r2SCAN+rVV10 and r2SCAN predicts that BiMg$_3$Sb in P3m1 has an electron–LO-phonon coupling constant α$_e$ of 0.431, a polaron binding energy for electrons of 11 meV, a polaron mass for electrons of 0.20 m_e, a hole–LO-phonon Fröhlich coupling α$_h$ of 0.592, a polaron binding energy for holes of 15 meV and a hole polaron effective mass of 0.25 m_e.
DFT-PBEsol predicts that MgSnSSe in P2/m (at 9 GPa) has a D(E) averaged from about 0.2 eV below to about 0.2 eV above E$_F$ of 0.081 states/eV per atom.
DFT-r2SCAN predicts that MoTaC in C2/m has a density of states at the Fermi energy including spin-orbit interaction of 0.37 per eV per atom.
DFT-HSE06 gives Be on Ga's site next to Ge on Ga's site in beta-Ga2O3 in C2/m (remark: shallow levels aren't counted) a highest stable charge state q$_{max}$ of 1 e and a min. stable charge state of 0 e.